DFT results

Compound, Symmetry, Functional, Heat of formation [eV atom⁻¹]
Mn₅O₈, R3̄m, PBE+U, -1.90